Compound & Space group & System & Method & Remark & Result \\
\hline
monoclinic Sn$_4$GaIn$_7$ & C2/m & - & DFT-r2SCAN & - & R at λ = 450 nm 83 %; R at λ = 550 nm 83 %; R at λ = 633 nm 83 %; R at λ = 650 nm 82 % \\
amorphous Ge37Sb5Se58 & - & - & r2SCAN with HSE06's shift & a learned potential made the glass & refractive index at a wavelength of 1550 nm 2.961 \\
rhombohedral Pt$_3$Ir & R$\bar{3}$m & - & DFT-r2SCAN & - & elastic shear modulus 89.2 GPa; E-modulus 243 GPa; Poisson ratio 0.36; density 21.5 g/cm3; hydrostatic bulk modulus 296 GPa; universal elastic anisotropy index 0.37 \\
Heusler Rh2CuSn & Fm-3m & - & DFT-r2SCAN & - & shortest Rh–Cu bond length 2.66 angstrom; shortest Rh–Sn bond length 2.66 angstrom \\
Ti5Si0.75Ga2.25 & P63/mcm & random alloy & DFT-r2SCAN & - & ΔE$_{mix}$ -2.9 meV/atom; alloy interaction parameter -0.041 eV per shared site; net magnetic spin moment μ$_{spin}$ 0.14 Bohr magnetons per atom; density 5.36 g/cm3; relative volume deviation from Vegard's law -0.1 % \\
hexagonal SnMn$_3$Ge$_2$ & P6/mmm & - & DFT-PBEsol & - & lowest optical-branch frequency at the BZ center (negative for an imaginary mode) 96.46 cm⁻¹ \\
orthorhombic NiMgO$_2$ & Pmmm & -1.5% uniaxial strain along [001] & DD-RSH-CAM & - & calculated E$_g$ 5.45 eV \\
trigonal potassium hexafluororhodate(IV) & P$\bar{3}$m1 & - & DFT-r2SCAN & - & shortest Rh–F bond length 1.92 angstrom; shortest K–F bond length 2.81 angstrom \\
orthorhombic Hg$_2$MgS$_3$ & Imm2 & nitrogen incorporated on the sulfur sublattice (N$_{\mathrm{S}}$), site 2b at 0 0.5 0.27, in the growth that favours it most & r2SCAN+rVV10 with HSE06 band edges & further charges may be stable & formation energy in the +3 charge state with the Fermi level at the valence band maximum 2.64 eV; formation energy in the +2 charge state with the Fermi level at the valence band maximum 2.97 eV; formation energy in the +1 charge state with the Fermi level at the valence band maximum 3.47 eV; formation energy in the -1 charge state with the Fermi level at the valence band maximum 4.32 eV \\
orthorhombic Al$_5$PtPdBa & Imm2 & - & DFT-r2SCAN & - & R at λ = 450 nm 51 %; R at λ = 550 nm 50 %; R at λ = 633 nm 58 %; R at λ = 650 nm 60 % \\
monoclinic MnNaAs$_2$O$_7$ & C2 & - & r2SCAN+U & - & elastic constant C$_{11}$ 190 GPa; elastic constant C$_{12}$ 55.8 GPa; elastic constant C$_{13}$ 79.1 GPa; elastic constant C$_{22}$ 130 GPa; elastic constant C$_{23}$ 79.8 GPa; elastic constant C$_{33}$ 169 GPa \\
tetragonal In$_3$PtZr$_{12}$ & P4/mmm & - & DFT-r2SCAN & - & spectral width of the hyperbolic regime 0.00 eV; average interband contribution to Im(ε) in the 800–2500 nm range 55 \\